Simulation summary

Hf₂₆Ta₄.₉Zr₁.₆O₆₇.₅ glass | r2SCAN+rVV10 (remark: a learned potential made the glass) | vibrational entropy S_vib at room temperature 2.43 k_B per atom | zero-point vibrational energy 68.6 meV per atom